Calculated properties

formula  symmetry  functional  distance to the next valence band of its spin [eV]
Ca4MgNi3Si8O24  C2  r2SCAN+U  0.00
Sn2Ni5Li5O12  C2, no. 5  r2SCAN+U  0.06